Simulation summary

Crystal; Symmetry; System; Theory; Eu isomer shift relative to EuF3 [mm/s]; Europium nuclear quadrupole coupling e²Qq [mm/s]; Vzz(Eu) [×10²¹ V/m²]; Asymmetry parameter η of the Eu EFG tensor
EuPt2InSi; P4/nmm, No. 129; Eu-151 Moessbauer spectrometry; r2SCAN meta-GGA; -8.3; 9.75; 7.76; 0.01
EuTa6O16; Amm2; 151Eu Mössbauer spectrum; r2SCAN meta-GGA; -12.0; 20.10; 16.0; 0.27
Eu3Rh4Al12; P63/mmc, No. 194; Eu-151 Moessbauer spectrometry; r2SCAN meta-GGA; -6.5; 18.34; 14.6; 0.16
CsEuI2Cl; P4/mbm; 151Eu Mössbauer spectrum; r2SCAN+rVV10; -13.3; -16.59; -13.2; 0.00
SrEu2Ti2O7; I4/mmm, No. 139; Eu-151 Moessbauer spectrometry; r2SCAN meta-GGA; -10.0; -18.58; -14.8; 0.02
LiEuLuS3; C2/m, No. 12; Eu-151 Moessbauer spectrometry; r2SCAN meta-GGA; -11.5; 7.62; 6.06; 0.14